r²SCAN+rVV10 gives In2Hf2Se12P2 (P-1) a unit-cell volume of 453.4 Å³ and a number of atoms in the cell of 18.
PET-MAD-S 1.6 (machine-learned potential) gives Ag2ClBr (Fmm2) a unit-cell volume (32 atoms) of 1013 Å³.
PET-OMAD-S (machine-learned potential) predicts that SiGe (Cm) has a unit-cell volume of 339.7 Å³ and a number of formula units Z of 8.
PET-MAD-S 1.6 (machine-learned potential) gives Cu3PTe4 (I-42m) a unit-cell volume (16 atoms) of 409.9 Å³.
r²SCAN gives ZnMgO2 (Cm) a unit-cell volume of 377.8 Å³, a number of atoms in the cell of 32 and a volume per atom of 11.80 Å³.
PBE predicts that Ru2BaP2 (I4/mmm) has a unit-cell volume (10 atoms) of 200.6 Å³.
MACE-MPA-0 (machine-learned potential) gives Heusler SnRu2Cr (remark: not the ground state) a unit-cell volume of 243.2 Å³, a number of formula units Z of 4 and a volume per atom of 15.20 Å³.
HISS predicts that A15 Nb3Al (Pm-3n) has a unit-cell volume of 137.6 Å³, a number of atoms in the cell of 8 and a volume per atom of 17.20 Å³.
r²SCAN gives CoYH6 (R-3m) a unit-cell volume (hexagonal axes) of 176.3 Å³ and a number of atoms in the cell of 24.
optB88-vdW gives Hf2Ti2CN3 (P3m1) a unit-cell volume (8 atoms) of 87.04 Å³.
BLYP predicts that α-Li2IrO3 (C2/m) has a unit-cell volume (24 atoms) of 230.4 Å³.
r²SCAN+rVV10 gives MgP4Te (P21) a unit-cell volume of 1503 Å³ and a number of atoms in the cell of 60.
HSE06 gives Mo3Ti5 (P4/mmm) a unit-cell volume of 130.6 Å³, a number of atoms in the cell of 8 and a volume per atom of 16.32 Å³.
r²SCAN predicts that Hg3Zn2S2Te3 (Cm) has a unit-cell volume of 575.7 Å³, a number of formula units Z of 2 and a volume per atom of 28.78 Å³.
r²SCAN+rVV10 gives C16H8N4O4 (P-1) a unit-cell volume of 609.3 Å³ and a number of atoms in the cell of 64.
PBE predicts that Si3Ge3N8 (Pm) has a unit-cell volume (14 atoms) of 163.0 Å³.
HSE06 gives Cd2KCsAs2 (C2/m) a unit-cell volume of 394.5 Å³ and a number of formula units Z of 2.
PBEsol predicts that Ga7AsSb6 (I-4m2) has a unit-cell volume (Z = 2) of 774.7 Å³.
PET-OMat-S (machine-learned potential) predicts that Ga2CoMgCa (P4/mmm) has a unit-cell volume of 101.7 Å³ and a number of atoms in the cell of 5.
r²SCAN+rVV10 gives Zr2SiAsSe2 (P-4m2) a unit-cell volume of 113.8 Å³, a number of formula units Z of 1 and a volume per atom of 18.96 Å³.
vdW-DF3-opt2 gives Tl4GeS3 (P21/m) a unit-cell volume of 465.3 Å³, a number of formula units Z of 2 and a volume per atom of 29.08 Å³.
PBEsol gives GaZn2Ge (Pmma) a unit-cell volume (8 atoms) of 130.5 Å³.
MACE-MPA-0 (machine-learned potential) predicts that Ca3BN3 (P4/mmm) has a unit-cell volume (Z = 1) of 104.0 Å³ and a volume per atom of 14.86 Å³.
r²SCAN gives AlNiLiGe (I4/mmm) a unit-cell volume of 205.8 Å³, a number of formula units Z of 4 and a volume per atom of 12.86 Å³.